Task: estimate the r2SCAN with HSE06 band edges result for interstitial Mo in wurtzite AlN [P63mc] (remark: further charges may be stable).
Answer: d_FC (electron capture, initial charge state +2) 0.63 eV, avg. phonon energy (e⁻ capture at q = +2) 89 meV, lower bound on the Huang–Rhys factor S for electron capture in charge state +2 7.1, classical barrier for nonradiative electron capture in the +2 charge state 2.47 eV and PL peak position for radiative electron capture by the +2 charge state 2.49 eV

Task: estimate the r2SCAN with HSE06 band edges result for a La dopant on a Ge site (LaGe) in zinc-blende GeSi.
Answer: lattice relaxation energy for hole capture by the -1 charge state 0.25 eV, average vibrational quantum for hole capture by a center of charge -1 22 meV, classical activation energy for non-radiative capture of a hole by the defect with charge -1 0.11 eV and PL FWHM (300 K, hole capture, initial charge -1) 0.27 eV